* monoclinic CeNaO₁₂P₄ [#14]: r2SCAN+U theoretical E_g^dir 2.02 eV
* monoclinic K₃NiO₆Pd₂ [#12]: HSE06 theoretical E_g^dir 0.71 eV